Computed values

Mg2LaYSc2Pt4 in C222 by r2SCAN -> average distance from Y to its 8 nearest neighbors 3.246 Å